{"compound": "ordered LaMg0.5Cd0.5", "space_group": "P4/mmm", "method": "r2SCAN", "lowest Γ-point phonon frequency excluding acoustic modes (imaginary reported as negative) [cm⁻¹]": 80.84}
{"compound": "Hf4AuGeC2", "space_group": "P-6m2", "method": "PBEsol", "calculated bandgap [eV]": 0.00}
{"compound": "ordered Mg0.75Cd0.25O", "space_group": "Pmn21", "system": "n-type conduction", "method": "HSE06+SOC", "maximum power factor divided by relaxation time at 300 K [×10¹⁰ W/(m K² s)]": 2.4, "maximum power factor divided by relaxation time at 600 K [×10¹⁰ W/(m K² s)]": 6.8, "maximum power factor divided by relaxation time at 900 K [×10¹⁰ W/(m K² s)]": 12}
{"compound": "wurtzite AlN", "space_group": "P63mc", "system": "S on N's site next to a vacancy of N", "method": "HSE06", "remark": "S_N–v_N(+4) may not be converged; shallow levels aren't counted", "q_max (most positive stable charge) [e]": 4}
{"compound": "Bi4 O7", "space_group": "P-1", "system": "H_i, equilibrated with the crystal's decomposition phases", "method": "r2SCAN with HSE06 band edges", "remark": "further charges may be stable", "energy of defect formation with the Fermi level at the gap centre [eV]": 0.49}
{"compound": "RhIn3", "space_group": "Cmcm", "method": "r2SCAN", "intensity reflection coefficient at 450 nm [%]": 58, "intensity reflection coefficient at 550 nm [%]": 54, "intensity reflection coefficient at 633 nm [%]": 53, "intensity reflection coefficient at 650 nm [%]": 54}
{"compound": "Fe1 Sb1 Te1", "space_group": "P21/c", "method": "r2SCAN", "bulk modulus [GPa]": 72}
{"compound": "Sc3Ru3BP2", "space_group": "P-62m", "method": "PET-OMat-S (machine-learned potential)", "volume per atom [Å³ per atom]": 14.2}
{"compound": "wurtzite ZnTe", "system": "Zn_Te", "method": "HSE06", "(-/2-) level relative to the valence band maximum [eV]": 1.86, "(-/2-) level's depth below the conduction band minimum [eV]": 0.48}
{"compound": "As1 C2 Ga1 Zr4", "space_group": "P-6m2", "method": "r2SCAN", "ε2 at 0.5 eV excluding the intraband (Drude) term": 26, "ε2 at 0.75 eV excluding the intraband (Drude) term": 17, "ε2 at 1 eV excluding the intraband (Drude) term": 18, "ε2 at 1.25 eV excluding the intraband (Drude) term": 20, "ε2 at 1.5 eV excluding the intraband (Drude) term": 20, "ε2 at 2 eV excluding the intraband (Drude) term": 15}
{"compound": "MgCd4Se5", "space_group": "I-4", "method": "r2SCAN", "volume per atom [Å³ per atom]": 28.3}
{"compound": "NiAs-type CrSb", "method": "r2SCAN", "ε2 at 0.5 eV excluding the intraband (Drude) term": 41, "ε2 at 0.75 eV excluding the intraband (Drude) term": 28, "ε2 at 1 eV excluding the intraband (Drude) term": 18, "ε2 at 1.25 eV excluding the intraband (Drude) term": 13, "ε2 at 1.5 eV excluding the intraband (Drude) term": 16, "ε2 at 2 eV excluding the intraband (Drude) term": 19}
{"compound": "KAgMn2Br6", "space_group": "C2/c", "method": "r2SCAN+U+rVV10", "magnetic moment per atom [μB/atom]": 0.00}
{"compound": "AlB3C3", "space_group": "P21/c", "method": "a learned potential, on a structure that the potential relaxed and DFT didn't", "MLIP-relaxed volume (no DFT relaxation) [Å³ per atom]": 9.00, "E_f (MLIP energy and geometry, not DFT-relaxed) [eV/atom]": -0.083, "ML-potential decomposition energy (negative if stable, structure relaxed by the potential and not by DFT) [meV atom⁻¹]": 66}
{"compound": "wurtzite BP", "system": "P_B", "method": "r2SCAN with HSE06 band edges", "ZPL position for electron capture by a center of charge +2 [eV]": 0.90, "relaxation energy for electron capture in charge state +2 [eV]": 0.16, "average phonon energy ⟨ħω⟩ for electron trapping at a defect of charge +2 [meV]": 49, "Huang–Rhys factor S (lower bound, electron capture, q = +2)": 3.2, "classical activation energy for non-radiative electron capture by a centre of charge +2 [eV]": 0.90, "Eem (radiative e⁻ capture, initial charge +2) [eV]": 0.75}
{"compound": "Pb3Zr2TiO9", "space_group": "P3m1", "method": "r2SCAN", "frequency of the most intense Raman mode [cm⁻¹]": 142, "Raman peak area percent (strongest line)": 16, "absolute Raman scattering efficiency of the strongest line [×10⁻⁹ per cm per sr]": 310, "total Raman scattering efficiency [×10⁻⁹ per cm per sr]": 1900, "average electronic contribution to the dielectric constant": 5.87}